Calculated properties

Task: estimate the optPBE-vdW result for Ti₂MoRuN₂ [Imm2, orthorhombic].
Answer: unit cell volume 144.9 Å³ and number of atoms in the cell 12

Q: What does r²SCAN+rVV10 give for K₄YBi₃S₈ [R3̄m, rhombohedral]?
A: The unit cell volume (hexagonal axes, Z = 3) is 1257 Å³.

Task: estimate the LDA result for L21 MnPd₂Al.
Answer: unit cell volume (Z = 4) 219.6 Å³

Task: estimate the r²SCAN result for LiMn₂N₃ [Cmc2₁, orthorhombic].
Answer: unit cell volume (Z = 4) 260.4 Å³